Calculated properties

| Compound | Space group | Method | Result |
|---|---|---|---|
| YZrC$_2$ | P4/mmm, No. 123 | MACE-MPA-0 (machine-learned potential) | unit cell volume 58.99 Å³; number of atoms in the cell 4 |
| ordered Ta$_{0.5}$Nb$_{0.5}$As | R-3m, No. 166 | PET-OMAD-S (machine-learned potential) | conventional cell volume (hexagonal axes, 12 atoms) 213.8 Å³; volume per atom 17.81 Å³ |
| InRhF$_6$ | R-3, No. 148 | r²SCAN | volume of the conventional unit cell (hexagonal axes, 24 atoms) 313.5 Å³; volume per atom 13.06 Å³ |
| TiP$_2$O$_7$ | P6$_3$/m, No. 176 | r²SCAN | conventional cell volume (Z = 2) 274.0 Å³; volume per atom 13.70 Å³ |
| CH$_5$B$_9$Br$_5$Cs | P4/nmm, No. 129 | r2SCAN+rVV10 | unit cell volume (42 atoms) 729.1 Å³ |
| ScBN$_2$ | P-6m2, No. 187 | rev-vdW-DF2 | volume of the unit cell (4 atoms) 56.74 Å³ |
| Zr$_3$Pd$_4$Bi$_4$ | P-43m, No. 215 | r²SCAN | unit-cell volume 267.6 Å³; number of atoms in the cell 11; volume per atom 24.33 Å³ |
| Mg$_4$SnTe$_5$ | I4/mmm, No. 139 | r²SCAN | unit-cell volume (20 atoms) 553.7 Å³ |
| MgPd8H6 | P-1 | r²SCAN | volume of the conventional unit cell (Z = 1) 155.2 Å³ |
| Zn$_6$GaBi | R-3m, No. 166 | PET-MAD-S 1.6 (machine-learned potential) | unit-cell volume (hexagonal axes) 433.7 Å³; number of atoms in the cell 24 |
| Li$_2$AgSbS$_4$ | I-42m, No. 121 | r²SCAN | volume of the unit cell (Z = 2) 357.9 Å³ |
| Cs$_3$BiSe$_3$ | P2$_1$3, No. 198 | r²SCAN | volume of the unit cell 1233 Å³; number of atoms in the cell 28; volume per atom 44.04 Å³ |